Calculated properties

C15H12ClN3O (P-1) by r2SCAN+rVV10 -> elastic constant (C44) 7.0 GPa, elastic constant (C55) 4.9 GPa, elastic constant (C66) 4.4 GPa, elastic constant (C14) -1.5 GPa, elastic constant (C15) 1.5 GPa, elastic constant (C16) -2.0 GPa
HfNb2C3 (No. 71) by r²SCAN -> elastic constant (C11) 563 GPa, elastic constant (C12) 121 GPa, elastic constant (C13) 186 GPa, elastic constant (C22) 632 GPa, elastic constant (C23) 123 GPa, elastic constant (C33) 563 GPa
double perovskite La2MgPtO6 by r²SCAN -> elastic constant (C46) -5.9 GPa
Sc6CoZn5 (No. 65) by r²SCAN -> elastic constant (C44) 74.5 GPa, elastic constant (C55) 73.8 GPa, elastic constant (C66) 30.8 GPa
Sc2IrAl3 (No. 194) by r²SCAN -> elastic constant (C11) 231 GPa, elastic constant (C12) 64.0 GPa, elastic constant (C13) 77.4 GPa, elastic constant (C33) 276 GPa, elastic constant (C44) 110 GPa
TaVW3 (No. 63) by r²SCAN -> elastic constant (C44) 70.6 GPa, elastic constant (C55) 123 GPa, elastic constant (C66) 78.3 GPa
Y5Fe (C2/m) by r²SCAN -> elastic constant (C11) 80.5 GPa, elastic constant (C12) 23.8 GPa, elastic constant (C13) 22.4 GPa, elastic constant (C22) 89.8 GPa, elastic constant (C23) 26.5 GPa, elastic constant (C33) 75.4 GPa
FeVAsO6 (No. 102) by r2SCAN+U -> elastic constant (C11) 321 GPa, elastic constant (C12) 191 GPa, elastic constant (C13) 173 GPa, elastic constant (C33) 453 GPa, elastic constant (C44) 132 GPa, elastic constant (C66) 230 GPa